PET-OMAD-S (machine-learned potential) run on CsK3Cl4 (space group Pm-3m) finished: formation energy from the elements = -1.96 eV/atom